DFT results

SnZrCaPbO6 (space group F-43m) by PBEsol → unit cell volume (Z = 4) 545.1 Å³
ReWTi2 (space group Fm-3m) by r2SCAN → unit cell volume (Z = 4) 245.8 Å³